Simulation summary

| Compound | Symmetry | Method | Result |
|---|---|---|---|
| tetragonal Cu2 In1 Pt1 | No. 123 | DFT-PBEsol | unit cell volume 57.55 Å³; number of atoms in the cell 4; volume per atom 14.39 Å³ |
| monoclinic Cd2 Se2 Te3 Zn3 | No. 8 | DFT-PBE | unit cell volume 589.8 Å³; number of atoms in the cell 20; volume per atom 29.49 Å³ |
| tetragonal Cu2 Si1 Sr1 Te4 | No. 121 | HSEsol | unit cell volume 450.9 Å³; number of formula units Z 2; volume per atom 28.18 Å³ |
| NaBa3VO6 | R-3c | DFT-r2SCAN | unit cell volume (hexagonal axes) 1032 Å³; number of formula units Z 6; volume per atom 15.63 Å³ |
| orthorhombic Ba1 F4 Pd1 | No. 36 | r2SCAN+rVV10 | unit cell volume (24 atoms) 383.0 Å³ |
| triclinic As1 Cd1 Mg1 Sb3 Si2 | No. 1 | DFT-r2SCAN | unit cell volume 227.8 Å³; number of atoms in the cell 8 |
| rhombohedral As2 Sn2 Sr1 | No. 166 | r2SCAN+rVV10 | unit cell volume (hexagonal axes) 412.8 Å³; number of atoms in the cell 15; volume per atom 27.52 Å³ |
| HfTi2TaO8 | Pm | DFT-r2SCAN | unit cell volume (12 atoms) 136.9 Å³ |